When MnNi5Al4 (P4/mmm) is calculated with r2SCAN meta-GGA, the states at the Fermi level is 0.45 per eV per atom. When Y₄ZnGa₃ intermetallic (Imm2, orthorhombic) is calculated with r2SCAN meta-GGA, the states at the Fermi level is 0.58 per eV per atom. When V₂CuSn intermetallic (P4/mmm, tetragonal) is calculated with r2SCAN meta-GGA, the states at the Fermi level is 0.39 per eV per atom. When ScCrRh₄Ga₂ intermetallic (P4/mmm, tetragonal) is calculated with r2SCAN meta-GGA, the states at the Fermi level is 0.46 per eV per atom.